{"compound": "monoclinic AlMoYC", "space_group": "C2/c", "method": "r2SCAN meta-GGA", "V/N [Å^3/atom]": 16.2}
{"compound": "monoclinic Ac2NdNa3Se6", "space_group": "C2/m", "method": "r²SCAN+rVV10", "CBM effective mass [m0]": 0.54}
{"compound": "monoclinic PuThCa2N4", "space_group": "P2/m", "method": "r²SCAN shifted to the HSE06 gap", "principal refractive index at 589 nm (4° from a)": 2.80, "refractive index at 589 nm nearly normal to the ab plane": 3.56, "n_b(589 nm)": 4.23}
{"compound": "tetragonal ThCe4N5H4", "space_group": "I-4", "method": "r²SCAN shifted to the HSE06 gap", "computed offset of the absorption onset above the band gap [eV]": 0.14, "direct absorption onset at α = 10 μm⁻¹ [eV]": 0.52, "direct absorption coefficient at 589 nm [per μm]": 4.2, "photovoltaic efficiency limit of a 0.5 μm film from direct optical transitions [%]": 3.9}
{"compound": "orthorhombic IrLa", "space_group": "Cmcm", "method": "r2SCAN meta-GGA", "V_zz(La) [×10²¹ V/m²]": 4.87, "asymmetry parameter of the electric field gradient at La": 0.61, "La quadrupolar coupling constant C_Q (absolute value) [MHz]": 24.3, "highest La NQR frequency [MHz]": 5.00}
{"compound": "cubic Pb3Yb", "space_group": "Pm-3m", "method": "r2SCAN meta-GGA", "electronic DOS at the Fermi energy [per eV per atom]": 0.27}
{"compound": "rhombohedral RhAuF6", "space_group": "R-3", "method": "r2SCAN meta-GGA", "lattice vibrational free energy at 50 K [meV atom⁻¹]": 51, "lattice vibrational free energy at 100 K [meV atom⁻¹]": 48, "lattice vibrational free energy at 200 K [meV atom⁻¹]": 35, "lattice vibrational free energy at 298 K [meV atom⁻¹]": 13, "lattice vibrational free energy at 600 K [meV atom⁻¹]": -92, "lattice vibrational free energy at 1000 K [meV atom⁻¹]": -290}
{"compound": "rhombohedral CaPdB2O6", "space_group": "R-3", "system": "at T = 600 K", "method": "r2SCAN meta-GGA", "phonon frequency at which cumulative κ_lat reaches 50% of the total [cm-1]": 94, "phonon frequency at which cumulative κ_lat reaches 90% of the total [cm-1]": 209}